DFT results

At the r2SCAN level, trigonal AlBeCCaN in P3m1 shows a unit cell volume (Z = 1) of 55.35 Å³.
According to r²SCAN+D3(BJ), orthorhombic LuSe5 in Cmcm has a volume of the unit cell of 642.0 Å³ and a number of atoms in the cell of 24.
At the rev-vdW-DF2 level, monoclinic I6NaTa in C2/m shows a unit-cell volume (Z = 2) of 615.3 Å³ and a volume per atom of 38.46 Å³.
According to PBE, Ti7Ag3Al4 in P4mm has a unit cell volume (14 atoms) of 232.3 Å³.
According to MACE-MPA-0 (machine-learned potential), β-tin Si in I41/amd has a conventional cell volume (4 atoms) of 60.71 Å³.
According to PBEsol, tetragonal BaCdMoO8W in I-4 has a conventional cell volume of 342.5 Å³ and a number of formula units Z of 2.
According to PBEsol+D3(BJ), tetragonal Bi3Cd4Rb in P4/mmm has a cell volume of 237.0 Å³, a number of atoms in the cell of 8 and a volume per atom of 29.62 Å³.
According to PBE+D3(BJ), trigonal S3SnTeW in P3m1 has a volume of the unit cell (6 atoms) of 126.2 Å³.
According to r2SCAN, MnNi2Al3 in P4/mmm has a unit cell volume of 74.54 Å³, a number of atoms in the cell of 6 and a volume per atom of 12.42 Å³.
At the r2SCAN level, cubic La3Rh3Sb4 in I-43d shows a unit-cell volume of 987.6 Å³, a number of atoms in the cell of 40 and a volume per atom of 24.69 Å³.
According to GFN1-xTB (tight binding), orthorhombic ordered Si0.5Ge0.5 in Pmm2 has a unit cell volume of 185.2 Å³ and a number of atoms in the cell of 8.
According to PET-OMAD-S (machine-learned potential), monoclinic AuIrMg4Rh2 in C2/m has a unit-cell volume (Z = 2) of 240.6 Å³ and a volume per atom of 15.04 Å³.
According to r²SCAN+rVV10, GaAsO4 in P21/c has a unit cell volume (12 atoms) of 113.0 Å³ and a volume per atom of 9.420 Å³.
At the r2SCAN level, La23FeAl72 in P-6m2 shows a volume of the conventional unit cell of 2126 Å³ and a number of atoms in the cell of 96.
According to r2SCAN, cubic IrTa3 in Pm-3n has a volume of the conventional unit cell of 135.8 Å³ and a number of atoms in the cell of 8.
According to PET-OMat-S+D3(BJ) (machine-learned potential), Ca2TaN3 in C2/c has a unit cell volume of 364.6 Å³ and a number of atoms in the cell of 24.